DFT results

## C21H36O8 [P1]
HSE06 hybrid DFT results
calculated least direct gap: 6.36 eV
calculated band gap with spin-orbit coupling: 6.36 eV

## SrSO$_{3}$ (strontium sulfite) [Pnma, no. 62]
HSE06 hybrid DFT results
calculated least direct gap: 6.26 eV
calculated band gap with spin-orbit coupling: 6.25 eV

## Fr$_{2}$NaLuBr$_{6}$ [Fm-3m, no. 225]
r2SCAN+rVV10 results
calculated least direct gap: 5.04 eV
calculated band gap with spin-orbit coupling: 4.89 eV
calculated least direct gap with spin-orbit coupling: 4.89 eV

## Li$_{2}$MgBr$_{4}$ [Cmmm, no. 65]
HSE06 hybrid DFT results
calculated least direct gap: 5.80 eV
calculated band gap with spin-orbit coupling: 5.62 eV
calculated least direct gap with spin-orbit coupling: 5.62 eV

## HgMn$_{2}$SnCl$_{8}$ [P2/m, no. 10]
HSE06 hybrid DFT results
calculated least direct gap: 2.88 eV
calculated band gap with spin-orbit coupling: 2.49 eV

## Rb$_{2}$NpNbO$_{6}$ [Fm-3m, no. 225]
HSE06 hybrid DFT results
calculated least direct gap: 2.53 eV

## YbPdF$_{6}$ [R-3, no. 148]
HSE06 hybrid DFT results
calculated least direct gap: 2.58 eV

## CuSe$_{2}$O$_{5}$ (copper diselenite) [P2$_{1}$/c, no. 14]
HSE06 hybrid DFT results
calculated least direct gap: 3.93 eV

## MnFe$_{2}$I$_{8}$ [C2/m, no. 12]
r2SCAN+U+rVV10 results
calculated least direct gap: 1.35 eV
calculated band gap with spin-orbit coupling: 1.17 eV

## C$_{12}$H$_{7}$FO$_{3}$ [P-1, no. 2]
HSE06 hybrid DFT results
calculated least direct gap: 3.69 eV
calculated band gap with spin-orbit coupling: 3.44 eV

## SrPuCl$_{6}$ [R-3, no. 148]
r2SCAN+U results
calculated least direct gap: 1.65 eV
calculated band gap with spin-orbit coupling: 1.72 eV

## Ca2ThMoO4(AsO4)(PO4) [I41md]
HSE06 hybrid DFT results
calculated least direct gap: 5.62 eV

## GaCrTiO$_{6}$ [P4$_{2}$nm, no. 102]
HSE06 hybrid DFT results
calculated least direct gap: 1.17 eV

## monoclinic Li₃Sc₂USe₆ (lithium scandium uranium selenide) [C2/m, #12]
r2SCAN meta-GGA results
calculated least direct gap: 0.24 eV
calculated band gap with spin-orbit coupling: 0.12 eV

## CsCl-type potassium iodide
HSE06 hybrid DFT results
calculated least direct gap: 4.83 eV
calculated band gap with spin-orbit coupling: 4.35 eV
calculated least direct gap with spin-orbit coupling: 4.48 eV
measured: KI (rocksalt, Fm-3m): band gap = 6.0 eV

## MgFeCr4O8 [Cm]
HSE06 hybrid DFT results
calculated least direct gap: 2.81 eV